DFT results

Within HSE06 + SOC, n-type conduction in PbBi$_{6}$O$_{20}$P$_{4}$ (P$\bar{1}$) is found to have a highest power factor over relaxation time (300 K) of 7.0 ×10¹⁰ W/(m K² s), a highest power factor over relaxation time (600 K) of 11 ×10¹⁰ W/(m K² s) and a highest power factor over relaxation time (900 K) of 12 ×10¹⁰ W/(m K² s).